Within r2SCAN+U, the (112) facet of manganese vanadium oxide (MnVO4) [#74] (terminated by a half layer of O over a half layer of Mn, a half layer of O and O) is found to have an energy of filled surface states above the top of the valence band of 0.23 eV, an unoccupied surface-state depth (Ec − Ess) of 0.32 eV and a mean of the two principal surface stresses (tension positive) of -0.4 N/m. InV7O18 [R32] (temperature: 300) was studied in Boltzmann equation in PET-OMat, on a structure that the potential relaxed and DFT didn't (remark: without scattering by spins), where its directionally averaged lattice contribution to the thermal conductivity at 300 K (MLFF + BTE) equals 1.52 W/mK, its lattice contribution to the thermal conductivity at 300 K, maximum over all directions (Boltzmann transport, machine-learnt potential) equals 2.73 W/mK, its lowest directional lattice thermal conductivity at 300 K from the Boltzmann transport equation with a machine-learning interatomic potential equals 0.91 W/mK, its κL,max/κL,min at 300 K (MLIP, BTE) equals 2.99, its isotropic average of κl at 300 K in the absence of isotopic disorder (MLFF-based Boltzmann transport calculation) equals 1.52 W/mK and its aa component of the lattice thermal conductivity tensor at 300 K (phonon Boltzmann equation, ML interatomic potential) equals 0.91 W/mK.